First-principles data

Formula & Symmetry & System & Theory & Remark & Result \\
\hline
C12H21N2NaS & P-1 & holes & r²SCAN+SOC & The holes are so heavy that they may hop rather than move in bands, which the calculation assumes & Seebeck coefficient at 300 K (doping 1e+18 per cm³) 686 μV/K; Seebeck coefficient at 300 K (doping 1e+19 per cm³) 488 μV/K; Seebeck coefficient at 300 K (doping 1e+20 per cm³) 287 μV/K; Seebeck coefficient at 300 K (doping 1e+21 per cm³) 67 μV/K \\
K3YV2O8 & P-3m1, No. 164 & hole transport & HSE06+SOC & - & Seebeck coefficient at 300 K (doping 1e+18 per cm³) 761 μV/K; Seebeck coefficient at 300 K (doping 1e+19 per cm³) 562 μV/K; Seebeck coefficient at 300 K (doping 1e+20 per cm³) 365 μV/K; Seebeck coefficient at 300 K (doping 1e+21 per cm³) 171 μV/K \\
CaSeO4 & Cmce & holes & HSE06+SOC & - & Seebeck coefficient at 300 K (doping 1e+18 per cm³) 700 μV/K; Seebeck coefficient at 300 K (doping 1e+19 per cm³) 502 μV/K; Seebeck coefficient at 300 K (doping 1e+20 per cm³) 309 μV/K; Seebeck coefficient at 300 K (doping 1e+21 per cm³) 139 μV/K \\
Sr3Mo2N6 & Imm2, No. 44 & hole transport & HSE06+SOC & - & Seebeck coefficient at 300 K (doping 1e+18 per cm³) 651 μV/K; Seebeck coefficient at 300 K (doping 1e+19 per cm³) 453 μV/K; Seebeck coefficient at 300 K (doping 1e+20 per cm³) 255 μV/K; Seebeck coefficient at 300 K (doping 1e+21 per cm³) 76 μV/K \\
Li3BP2O8 & P-1, No. 2 & hole transport & r²SCAN+SOC & The holes are so heavy that they may hop rather than move in bands, which the calculation assumes & Seebeck coefficient at 300 K (doping 1e+18 per cm³) 742 μV/K; Seebeck coefficient at 300 K (doping 1e+19 per cm³) 544 μV/K; Seebeck coefficient at 300 K (doping 1e+20 per cm³) 346 μV/K; Seebeck coefficient at 300 K (doping 1e+21 per cm³) 152 μV/K \\
Ge2Sb2Se5 & P-3m1, No. 164 & hole transport & HSE06+SOC & - & Seebeck coefficient at 300 K (doping 1e+18 per cm³) 295 μV/K; Seebeck coefficient at 300 K (doping 1e+19 per cm³) 139 μV/K; Seebeck coefficient at 300 K (doping 1e+20 per cm³) 102 μV/K; Seebeck coefficient at 300 K (doping 1e+21 per cm³) 45 μV/K \\
ordered Sc2Te2.5S0.5 & C2/m, No. 12 & n-type conduction & r²SCAN+SOC & The undoped crystal's own electrons and holes change the coefficient by 10 μV/K or more up to 10²⁰ per cm³ at 300 K, up to 10²¹ at 600 K and up to 10²¹ at 900 K, and the second set's often at heavier doping and lower temperature too. Those values, of which some even have their sign reversed, hang on the overlap, and on giving electrons and holes the same relaxation time. r2SCAN can close a real gap & Seebeck coefficient at 300 K (doping 1e+21 per cm³) -19 μV/K \\
AgIn(SeO4)2 & C2/m & electrons & HSE06+SOC & - & Seebeck coefficient at 300 K (doping 1e+18 per cm³) -380 μV/K; Seebeck coefficient at 300 K (doping 1e+19 per cm³) -192 μV/K; Seebeck coefficient at 300 K (doping 1e+20 per cm³) -57 μV/K \\
α-lithium aluminate & - & hole transport & HSE06+SOC & - & Seebeck coefficient at 300 K (doping 1e+18 per cm³) 722 μV/K; Seebeck coefficient at 300 K (doping 1e+19 per cm³) 524 μV/K; Seebeck coefficient at 300 K (doping 1e+20 per cm³) 326 μV/K; Seebeck coefficient at 300 K (doping 1e+21 per cm³) 135 μV/K \\
Ba2CdUO6 & Fm-3m, No. 225 & n-type conduction & r²SCAN+SOC & The undoped crystal's own electrons and holes change the coefficient by 10 μV/K or more up to 10¹⁹ per cm³ at 900 K, and the second set's often at heavier doping and lower temperature too. Those values, of which some even have their sign reversed, hang on the gap, and on giving electrons and holes the same relaxation time. r2SCAN usually makes a gap too narrow. HSE06 gives these bands a gap of 3.32 eV; The electrons are so heavy that they may hop rather than move in bands, which the calculation assumes & Seebeck coefficient at 300 K (doping 1e+18 per cm³) -807 μV/K; Seebeck coefficient at 300 K (doping 1e+19 per cm³) -609 μV/K; Seebeck coefficient at 300 K (doping 1e+20 per cm³) -410 μV/K; Seebeck coefficient at 300 K (doping 1e+21 per cm³) -205 μV/K \\
TlAgSe & Pnma & electrons & r²SCAN+SOC & The undoped crystal's own electrons and holes change the coefficient by 10 μV/K or more up to 10¹⁹ per cm³ at 900 K, and the second set's often at heavier doping and lower temperature too. Those values hang on the gap, and on giving electrons and holes the same relaxation time. r2SCAN usually makes a gap too narrow. HSE06 gives these bands a gap of 0.99 eV & Seebeck coefficient at 300 K (doping 1e+18 per cm³) -435 μV/K; Seebeck coefficient at 300 K (doping 1e+19 per cm³) -248 μV/K; Seebeck coefficient at 300 K (doping 1e+20 per cm³) -101 μV/K; Seebeck coefficient at 300 K (doping 1e+21 per cm³) -45 μV/K \\
antiperovskite Sr3SbN & Pm-3m, No. 221 & hole transport & HSE06+SOC & - & Seebeck coefficient at 300 K (doping 1e+18 per cm³) 387 μV/K; Seebeck coefficient at 300 K (doping 1e+19 per cm³) 199 μV/K; Seebeck coefficient at 300 K (doping 1e+20 per cm³) 68 μV/K; Seebeck coefficient at 300 K (doping 1e+21 per cm³) 30 μV/K \\
Bi3TaO7 & C2221, No. 20 & n-type conduction & r²SCAN+SOC & - & Seebeck coefficient at 300 K (doping 1e+18 per cm³) -630 μV/K; Seebeck coefficient at 300 K (doping 1e+19 per cm³) -433 μV/K; Seebeck coefficient at 300 K (doping 1e+20 per cm³) -245 μV/K; Seebeck coefficient at 300 K (doping 1e+21 per cm³) -86 μV/K \\
calcium gluconate (C12H22CaO14) & C2, No. 5 & n-type conduction & HSE06+SOC & - & Seebeck coefficient at 300 K (doping 1e+18 per cm³) -672 μV/K; Seebeck coefficient at 300 K (doping 1e+19 per cm³) -473 μV/K; Seebeck coefficient at 300 K (doping 1e+20 per cm³) -276 μV/K; Seebeck coefficient at 300 K (doping 1e+21 per cm³) -83 μV/K \\
α-zinc pyrovanadate & - & n-type conduction & HSE06+SOC & - & Seebeck coefficient at 300 K (doping 1e+18 per cm³) -698 μV/K; Seebeck coefficient at 300 K (doping 1e+19 per cm³) -500 μV/K; Seebeck coefficient at 300 K (doping 1e+20 per cm³) -302 μV/K; Seebeck coefficient at 300 K (doping 1e+21 per cm³) -110 μV/K \\
ordered GeTe0.5Se0.5 & Pmc21, No. 26 & hole transport & HSE06+SOC & - & Seebeck coefficient at 300 K (doping 1e+18 per cm³) 457 μV/K; Seebeck coefficient at 300 K (doping 1e+19 per cm³) 273 μV/K; Seebeck coefficient at 300 K (doping 1e+20 per cm³) 133 μV/K; Seebeck coefficient at 300 K (doping 1e+21 per cm³) 41 μV/K \\
germanium monosulfide (GeS) & P4/nmm, No. 129 & hole transport & r²SCAN+SOC & The undoped crystal's own electrons and holes change the coefficient by 10 μV/K or more up to 10¹⁸ per cm³ at 900 K, and the second set's often at heavier doping and lower temperature too. Those values hang on the gap, and on giving electrons and holes the same relaxation time. r2SCAN usually makes a gap too narrow. HSE06 gives these bands a gap of 1.13 eV & Seebeck coefficient at 300 K (doping 1e+18 per cm³) 407 μV/K; Seebeck coefficient at 300 K (doping 1e+19 per cm³) 220 μV/K; Seebeck coefficient at 300 K (doping 1e+20 per cm³) 104 μV/K; Seebeck coefficient at 300 K (doping 1e+21 per cm³) 42 μV/K \\
SrIn2N2 & P63/mmc & holes & r²SCAN+SOC & The undoped crystal's own electrons and holes change the coefficient by 10 μV/K or more up to 10¹⁹ per cm³ at 900 K, and the second set's often at heavier doping and lower temperature too. Those values hang on the gap, and on giving electrons and holes the same relaxation time. r2SCAN usually makes a gap too narrow. HSE06 gives these bands a gap of 1.12 eV & Seebeck coefficient at 300 K (doping 1e+18 per cm³) 479 μV/K; Seebeck coefficient at 300 K (doping 1e+19 per cm³) 283 μV/K; Seebeck coefficient at 300 K (doping 1e+20 per cm³) 108 μV/K \\
thallium bismuth sulfide (TlBiS2) & R-3m, No. 166 & hole transport & r²SCAN+SOC & The undoped crystal's own electrons and holes change the coefficient by 10 μV/K or more up to 10¹⁸ per cm³ at 300 K, up to 10¹⁹ at 600 K and up to 10¹⁹ at 900 K, and the second set's often at heavier doping and lower temperature too. Those values, of which some even have their sign reversed, hang on the gap, and on giving electrons and holes the same relaxation time. r2SCAN usually makes a gap too narrow. HSE06 gives these bands a gap of 0.27 eV & Seebeck coefficient at 300 K (doping 1e+18 per cm³) 219 μV/K; Seebeck coefficient at 300 K (doping 1e+19 per cm³) 104 μV/K; Seebeck coefficient at 300 K (doping 1e+20 per cm³) 81 μV/K \\
In3GeO6 & Cmc21, No. 36 & n-type conduction & HSE06+SOC & - & Seebeck coefficient at 300 K (doping 1e+18 per cm³) -1 μV/K; Seebeck coefficient at 300 K (doping 1e+19 per cm³) -1 μV/K; Seebeck coefficient at 300 K (doping 1e+20 per cm³) -1 μV/K; Seebeck coefficient at 300 K (doping 1e+21 per cm³) 0 μV/K \\
Cd3BeTe4 & P-43m, No. 215 & n-type conduction & HSE06+SOC & - & Seebeck coefficient at 300 K (doping 1e+18 per cm³) -237 μV/K; Seebeck coefficient at 300 K (doping 1e+19 per cm³) -84 μV/K; Seebeck coefficient at 300 K (doping 1e+20 per cm³) -24 μV/K \\
CuC4ONH7Cl & C2/m, No. 12 & n-type conduction & r²SCAN+SOC & - & Seebeck coefficient at 300 K (doping 1e+18 per cm³) -675 μV/K; Seebeck coefficient at 300 K (doping 1e+19 per cm³) -477 μV/K; Seebeck coefficient at 300 K (doping 1e+20 per cm³) -282 μV/K; Seebeck coefficient at 300 K (doping 1e+21 per cm³) -109 μV/K \\
cadmium tetraphosphide (CdP4) & P21/c, No. 14 & hole transport & HSE06+SOC & - & Seebeck coefficient at 300 K (doping 1e+18 per cm³) 349 μV/K; Seebeck coefficient at 300 K (doping 1e+19 per cm³) 170 μV/K; Seebeck coefficient at 300 K (doping 1e+20 per cm³) 90 μV/K; Seebeck coefficient at 300 K (doping 1e+21 per cm³) 35 μV/K \\
holmium oxysulfide (Ho2O2S) & P-3m1, No. 164 & hole transport & HSE & - & Seebeck coefficient at 300 K (doping 1e+18 per cm³) 616 μV/K; Seebeck coefficient at 300 K (doping 1e+19 per cm³) 418 μV/K; Seebeck coefficient at 300 K (doping 1e+20 per cm³) 224 μV/K; Seebeck coefficient at 300 K (doping 1e+21 per cm³) 58 μV/K \\